{"compound": "Nb2SiTe4", "space_group": "P21/c", "system": "O on Te's site, site 4e at 0.12 0.73 0.88, in the growth that favours it most", "method": "r2SCAN+rVV10 with HSE06 band edges", "formation energy with Fermi level in mid gap [eV]": 2.74}
{"compound": "In4AsP3", "space_group": "Amm2", "system": "interstitial H, in the growth that favours it most", "method": "r2SCAN+rVV10 with HSE06 band edges", "remark": "further charges may be stable", "formation energy with Fermi level in mid gap [eV]": 1.52}
{"compound": "In₂SrP₂", "space_group": "P6₃/mmc", "system": "missing P atom, in the growth that favours it most", "method": "r2SCAN+rVV10 with HSE06 band edges", "formation energy with Fermi level in mid gap [eV]": 1.81}
{"compound": "CaMg₂N₂ (calcium magnesium nitride)", "space_group": "P3̄m1", "system": "S replacing N, in the growth that favours it most", "method": "r2SCAN with HSE06 band edges", "remark": "further charges may be stable", "formation energy with Fermi level in mid gap [eV]": 1.57}